First-principles data

CaWO4 [I41/a], interstitial H / r2SCAN with HSE06 band edges (remark: further charges may be stable) / transition level above valence band (+1/-1): 4.17 eV / transition level below conduction band (+1/-1): 1.51 eV
IGZO [P2/m], vacancy-hafnium pair (VIn–HfIn), an ordered alloy / HSE06 (remark: Hf_In–v_In can rearrange into a lower defect) / transition level above valence band (-1/-2): 1.24 eV / transition level below conduction band (-1/-2): 1.75 eV
gallium aluminum antimonide Ga4AlSb5 [R3m], vacant gallium site (VGa), site 3a at 0 0 0 / r2SCAN+rVV10 with HSE06 band edges (remark: further charges may be stable) / transition level above valence band (-2/-3): 0.71 eV / transition level below conduction band (-2/-3): 0.25 eV
post-aragonite barium carbonate, interstitial oxygen (O_i) / r2SCAN with HSE06 band edges (remark: further charges may be stable) / transition level above valence band (0/-1): 2.06 eV / transition level below conduction band (0/-1): 4.42 eV / transition level above valence band (-1/-2): 2.32 eV / transition level below conduction band (-1/-2): 4.15 eV
scandium indium zirconium selenide Sc3In3ZrSe8 [R-3m], vacant indium site (VIn) / r2SCAN+rVV10 with HSE06 band edges (remark: Its formation energy is below zero at every Fermi level, so either the crystal takes up this defect in bulk, or a competing phase that would limit it isn't listed) / transition level above valence band (0/-1): 0.00 eV / transition level below conduction band (0/-1): 0.29 eV
silver copper aluminum selenide AgCuAl2Se4 [I-42m], substitutional cobalt on the copper site (CoCu) / r2SCAN with HSE06 band edges (remark: further charges may be stable) / transition level above valence band (+1/0): 0.96 eV / transition level below conduction band (+1/0): 0.78 eV
CsPbAsO4 [P21/m], substitutional thallium on the lead site (TlPb) / r2SCAN with HSE06 band edges / transition level above valence band (+1/-1): 1.70 eV / transition level below conduction band (+1/-1): 3.03 eV
Mg3Te2Se [Cc], vacant tellurium site (VTe), site 4a at 0.39 0.25 0.64 / HSE06 / transition level above valence band (+2/0): 1.74 eV / transition level below conduction band (+2/0): 1.47 eV / transition level above valence band (0/-1): 2.97 eV / transition level below conduction band (0/-1): 0.23 eV
monoclinic HfO2 [P21/c], C on O's site next to W on Hf's site / PBE0 (remark: some electrons of C_O–W_Hf(-4) may be the host's own; C_O–W_Hf can rearrange into a lower defect) / transition level above valence band (-3/-4): 6.03 eV
argutite (germanium dioxide), hydrogen-fluorine pair (H_i–F_O) / HSE06 (remark: at or just beyond a band edge in HSE06) / transition level above valence band (+2/0): 3.83 eV / transition level below conduction band (+2/0): -0.09 eV
Mg2Ge3O8 [C2/m], substitutional iron on the magnesium site (FeMg) / HSE06 / transition level above valence band (+2/+1): 0.01 eV / transition level below conduction band (+2/+1): 5.30 eV / transition level above valence band (+1/0): 2.81 eV / transition level below conduction band (+1/0): 2.50 eV
Ag2Al2Te3S [C2], substitutional fluorine on the sulfur site (FS) / HSE06 / transition level above valence band (+1/-1): 1.26 eV / transition level below conduction band (+1/-1): 0.90 eV
RuAsP [Pmn21], vacant ruthenium site (VRu) / r2SCAN with HSE06 band edges (remark: further charges may be stable) / transition level above valence band (0/-1): 0.76 eV / transition level below conduction band (0/-1): 0.24 eV
A-type lanthanum oxide, substitutional carbon on the lanthanum site (CLa) / r2SCAN (remark: a lower state of C_La(+2) may be missing; C_La can rearrange into a lower defect) / transition level above valence band (+2/+1): -0.04 eV
titanium nickel gallium antimonide Ti2Ni2GaSb [I-42d], interstitial hydrogen (H_i) / HSE06 / transition level above valence band (+1/0): 0.70 eV / transition level below conduction band (+1/0): 0.01 eV
BiSb3Te6 [R-3m], interstitial bismuth (Bi_i) / r2SCAN+rVV10 with HSE06 band edges (remark: further charges may be stable) / transition level above valence band (+3/+1): 0.51 eV / transition level below conduction band (+3/+1): 0.01 eV